Calculations on BaPrMn$_2$O$_5$ in P4/mmm, #123 with DFT-r2SCAN yield a total moment (4f moments not included) of 0.00 μB per formula unit.
With r²SCAN+rVV10, we obtain for Tl2Pm2US6 in C2/m a total moment (4f moments not included) of 0.00 μB per formula unit.
With DFT-r2SCAN, we obtain for Ba$_2$Nd$_2$Cu$_2$Ti$_2$O$_{11}$ in P4/mmm, #123 a total moment (4f moments not included) of 0.00 μB per formula unit.
Calculations on LiPm$_2$FeO$_6$ in R$\bar{3}$, #148 with r²SCAN+U yield a total moment (4f moments not included) of 0.00 μB per formula unit.